Simulation summary

Compound, Symmetry, Method, Remark, "Normalized volume derivative of the magnetic moment, (V/M)(dM/dV)", Bulk modulus of elasticity [GPa]
Dy₃Co₁₁B₄, "P6/mmm, no. 191", DFT-r2SCAN, 4f moments left out, 1.28, 183